Calculated properties

chalcopyrite CuBS2, Cr_Cu by DD-RSH-CAM -> (0/1+) donor level above the valence band 1.60 eV, (0/1+) donor level below the conduction band 1.52 eV
aluminum tantalate (AlTaO4) (I41md, tetragonal), V_Al by r2SCAN with HSE06 band edges -> (0/2+) transition level above the valence band 0.67 eV, (0/2+) transition level below the conduction band 3.61 eV, (3−/2−) triple acceptor level above the valence band 1.01 eV, (3−/2−) triple acceptor level below the conduction band 3.27 eV
c-boron nitride, (S_N–O_N) defect complex by r2SCAN -> (0/2+) transition level above the valence band 3.76 eV
Mg2TeSe (Cm, monoclinic), Li_Mg, 2a site at (0.75, 0, 0.21) by r2SCAN+rVV10 with HSE06 band edges (remark: further charges may be stable) -> (1−/0) acceptor level above the valence band 0.79 eV, (1−/0) acceptor level below the conduction band 2.22 eV
WMoSe2S2 (P-6m2, hexagonal), Re_Mo by r2SCAN+rVV10 with HSE06 band edges -> (0/1+) donor level above the valence band 1.21 eV, (0/1+) donor level below the conduction band 0.05 eV
amorphous Te0.3333O0.6667, O_i, site average by r2SCAN (remark: the same calculation in HSE06 failed its lab check; a learned potential made the glass) -> (0/1+) donor level above the valence band 0.21 eV, (1−/0) acceptor level above the valence band 1.56 eV, (2−/1−) double acceptor level above the valence band 0.62 eV, (2−/0) transition level above the valence band 1.09 eV
Mg2CdZnO4 (I-42m), Li on Zn's site by DD-RSH-CAM (remark: further charges may be stable) -> (1−/0) acceptor level above the valence band 2.20 eV, (1−/0) acceptor level below the conduction band 2.36 eV
BiIn2Se4 (P4/nnc), Sb on Se's site by HSE06 (remark: further charges may be stable) -> (1+/3+) transition level above the valence band 0.39 eV, (1+/3+) transition level below the conduction band 1.90 eV, (0/1+) donor level above the valence band 0.50 eV, (0/1+) donor level below the conduction band 1.80 eV, (1−/0) acceptor level above the valence band 0.72 eV, (1−/0) acceptor level below the conduction band 1.58 eV
α-calcium fluoride, (F_i–V_Ca) defect complex by HSE06 -> (1−/0) acceptor level above the valence band 1.43 eV, (1−/0) acceptor level below the conduction band 8.02 eV, (2−/1−) double acceptor level above the valence band 2.69 eV, (2−/1−) double acceptor level below the conduction band 6.76 eV
CaGaO(BO3) (Ccc2, orthorhombic), Mg_Ga by r2SCAN with HSE06 band edges (remark: further charges may be stable) -> (1−/0) acceptor level above the valence band 2.19 eV, (1−/0) acceptor level below the conduction band 3.67 eV
BaSi7P10 (P1, triclinic), V_P, 1a site at (0.54, 0.17, 0.91) by r2SCAN with HSE06 band edges -> (0/1+) donor level above the valence band 0.74 eV, (0/1+) donor level below the conduction band 0.64 eV, (1−/0) acceptor level above the valence band 1.14 eV, (1−/0) acceptor level below the conduction band 0.24 eV
Cu2CdSiSe2S2 (C2), N on Se's site by r2SCAN with HSE06 band edges (remark: further charges may be stable) -> (1−/0) acceptor level above the valence band 0.45 eV, (1−/0) acceptor level below the conduction band 1.41 eV
amorphous ZrSiO4, C on O's site, mean over sites by HSE06 (remark: this method failed its lab check; a learned potential made the glass) -> (2−/1−) double acceptor level above the valence band 3.86 eV, (2−/1−) double acceptor level below the conduction band 1.71 eV, (0/2+) transition level above the valence band 3.19 eV, (0/2+) transition level below the conduction band 2.37 eV, (1−/1+) transition level above the valence band 3.56 eV, (1−/1+) transition level below the conduction band 2.01 eV
Zn3BeSe4 (I-42m, tetragonal), Al_Zn, 4d site at (0, 0.5, 0.25) by DD-RSH-CAM (remark: further charges may be stable) -> (1−/1+) transition level above the valence band 3.49 eV, (1−/1+) transition level below the conduction band 0.10 eV
MgZnSe2 (Pmn21, orthorhombic), Li_Zn by r2SCAN+rVV10 with HSE06 band edges (remark: further charges may be stable) -> (1−/0) acceptor level above the valence band 0.54 eV, (1−/0) acceptor level below the conduction band 2.47 eV
RbBiCr4O14 (P21/c), interstitial Bi by HSE06 (remark: further charges may be stable) -> (1+/2+) double donor level above the valence band 1.49 eV, (1+/2+) double donor level below the conduction band 1.94 eV, (0/1+) donor level above the valence band 2.62 eV, (0/1+) donor level below the conduction band 0.80 eV
BaCl2·H2O (Pnma, orthorhombic), Cl_i by HSE06 -> (1−/1+) transition level above the valence band 1.94 eV, (1−/1+) transition level below the conduction band 4.68 eV
Ag2MgSnS4 (P-42m, tetragonal), Mg_Ag by HSE06 (remark: further charges may be stable) -> (0/1+) donor level above the valence band 1.55 eV, (0/1+) donor level below the conduction band 0.04 eV
Ge(SO3)2 (P21/c, monoclinic), Al_Ge by r2SCAN with HSE06 band edges (remark: further charges may be stable) -> (1−/0) acceptor level above the valence band 2.18 eV, (1−/0) acceptor level below the conduction band 2.89 eV
4H-germanium (P63/mmc, hexagonal), Li_i by r2SCAN with HSE06 band edges -> (0/1+) donor level above the valence band 0.56 eV, (0/1+) donor level below the conduction band 0.01 eV; vs experiment: Ge (Fd-3m): defect level below the conduction band 0.0093 eV (for Li, donor, interstitial), defect level below the conduction band 0.0093 eV (for Li, donor, interstitial, dilute limit)
GaAlO3 (R32), O vacancy, site 9e at 0.71 0 0.5 by HSE06 -> (0/2+) transition level above the valence band 3.12 eV, (0/2+) transition level below the conduction band 2.91 eV
PdGeSeS2 (C2/m), N on S's site, site 4i at 0.13 0 0.96 by DD-RSH-CAM -> (1−/0) acceptor level above the valence band 1.16 eV, (1−/0) acceptor level below the conduction band 1.32 eV
SrBe2N2 (I4/mcm, tetragonal), H_i by DD-RSH-CAM -> (1−/1+) transition level above the valence band 2.86 eV, (1−/1+) transition level below the conduction band 0.98 eV
Ca2CuZn2P3 (P63/mmc, hexagonal), Li_Ca by r2SCAN with HSE06 band edges -> (1−/0) acceptor level above the valence band 0.02 eV, (1−/0) acceptor level below the conduction band 0.87 eV